At the r²SCAN+U level, Ti2CuBa2F14 (space group C2/c, No. 15) shows a mean atomic volume of 14.5 A^3/atom. At the r²SCAN level, Ba2LaCu2CoO7 (space group Pmmm) shows a mean atomic volume of 13.9 A^3/atom.